r2SCAN+U gives Al1 Cu2 F6 [Pnnm] an absolute value of the nuclear quadrupole coupling constant of aluminum of 1.64 MHz and a highest nuclear quadrupole resonance frequency of aluminum of 0.490 MHz. r²SCAN predicts that Ba4TiIr2O10 [Cmc21] has a mean atomic volume of 15 Å³ per atom. r²SCAN predicts that Al1 Cd1 Cu1 Te3 [C222₁] has an electronic dielectric permittivity ε_el (r2SCAN meta-GGA) of 8.31. r2SCAN+rVV10 predicts that Cl7 Cs2 Ge2 Rb1 [C2/m] has an absolute value of the nuclear quadrupole coupling constant of rubidium of 2.89 MHz, a highest nuclear quadrupole resonance frequency of rubidium of 1.49 MHz, a principal EFG component V_zz at the Ge site of -4.85 ×10²¹ V/m², a Ge-site field-gradient asymmetry parameter of 0.64, an absolute value of the nuclear quadrupole coupling constant of germanium of 23.0 MHz and a highest nuclear quadrupole resonance frequency of germanium of 3.70 MHz. r²SCAN gives Au6 Hf2 Pd1 [C2/m] an interband ε_2 at 3 eV of 14 and an interband ε_2 at 5 eV of 8.7. r2SCAN+rVV10 gives CrSbS3 [P21/m] a Curie transition temperature of 161 K, a mean-field ordering temperature of 341 K, a Curie-Weiss temperature θ_CW of 341 K and a spin-wave bandwidth of 85 meV. r²SCAN predicts that As1 Rh1 Ti1 [F4̄3m] (temperature: 300 K) has a phonon thermal conductivity of 32 W m-1 K-1, a κ_lat without phonon-isotope scattering of 32 W m-1 K-1, a phonon thermal conductivity κ_ph in grains of size 100 nm of 16 W m-1 K-1, a lattice heat diffusivity of 14 mm²/s, a C_V per unit volume of 2.27 MJ/(m³ K) and a heat-capacity-weighted anharmonic linewidth-to-frequency ratio in percent of 0.26. r2SCAN+U predicts that PdO2 [Pbcn] has a mean atomic volume of 10 Å³ per atom. r2SCAN with HSE06 band edges gives interstitial In in Bi2In4S9 [P-3c1] (remark: further charges may be stable) a (3+/+) defect level above the top of the valence band of 1.42 eV and a (3+/+) defect level below the bottom of the conduction band of 0.53 eV. GW (G0W0@r2SCAN) gives F6 K2 Mg1 Zn1 [Fm3̄m] a calculated VBM–CBM gap of 10.3 eV. r²SCAN gives NaGdCu6O8 [Pm-3] a formation energy relative to the convex hull of 17 meV/atom, an atomisation energy per atom of 4.50 eV atom⁻¹ and a calculated density of 6.72 g cm⁻³. r²SCAN predicts that ScPd on AlN(0001) has an interface energy E_int of 1.68 J/m2. r²SCAN predicts that NaLiIrF6 [P-31c] has a m*_DOS (electrons) of 6.6 mₑ, an effective density of states in the conduction band at 300 K of 4.3e+20 cm⁻³, an energy of the next same-spin conduction band above the lowest conduction band of 0.00 eV, an energy of the opposite-spin conduction band minimum above the CBM of 2.79 eV, a m_h* of 30 mₑ and an effective hole mass for density of states calculations of 18 mₑ. r²SCAN predicts that Al2 N1 Pt1 Ti3 [Fd3̄m] has an interband ε_2 at 3 eV of 12 and an interband ε_2 at 5 eV of 9.4. r2SCAN+U gives Ba1 Fe1 O7 P2 [P2₁/c] an elastic modulus c44 of 34.2 GPa, an elastic modulus c55 of 38.2 GPa, an elastic modulus c66 of 45.7 GPa, an elastic modulus c15 of 13.1 GPa, an elastic modulus c25 of 10.1 GPa and an elastic modulus c35 of -0.9 GPa. r2SCAN + SOC gives hafnium titanate (HfTiO₄) [P2₁2₁2] a valence-band spin splitting Δ_v of 0.00 meV and a spin splitting Δ_CB of 0.00 meV.